First-principles data

crystal & symmetry & method & result \\
\hline
Mg3CoBr8 & R-3m & r2SCAN+U+rVV10 & E$_{hull}$ 3 meV/atom; mass per unit volume 4.09 g/cm3 \\
TiFe3C & Pm-3m & DFT-HSE06 & computed bandgap 0.00 eV \\